Calculations on Lu on Ba's site in Ba3Lu4O9 (space group R32) (site 3a at 0 0 0) with r²SCAN with HSE06 band edges (remark: The perfect crystal gains by a distortion that a defect or a carrier set off in another calculation, so it is probably unstable at 0 K, and these numbers are for the undistorted form; From another starting structure this defect rearranged the whole cell, so a lower form exists, its energies are upper limits, and its levels may be wrong) yield a zero-phonon transition energy for hole capture by the q = 0 defect of 4.08 eV, a Franck–Condon relaxation energy on hole trapping by the 0 charge state of 0.55 eV, a mean phonon energy of the q → q + 1 hole-capture transition with q = 0 of 45 meV, a HR factor S, lower limit (h⁺ capture, charge state 0) of 12.3, a classical barrier height E_b for nonradiative h⁺ capture at q = 0 of 5.65 eV and an emission peak energy for radiative hole capture in charge state 0 of 3.53 eV. With r²SCAN with HSE06 band edges, we obtain for antisite Ca on the Tm sublattice (CaTm) in LiCaTmF6 (space group P42nm) (remark: further charges may be stable) a ZPL of the conduction-band-to-defect transition (initial charge state 0) of 6.28 eV, a relaxation energy E_rel (electron capture, initial charge 0) of 2.05 eV, an average phonon energy for electron capture in charge state 0 of 41 meV, a lower-bound estimate of the Huang–Rhys parameter S for electron trapping in charge state 0 of 49.5, a classical barrier height E_b for radiationless electron capture at defect charge 0 of 2.19 eV and a photoluminescence peak energy for radiative recombination of a conduction-band electron with the defect in charge state 0 of 4.24 eV.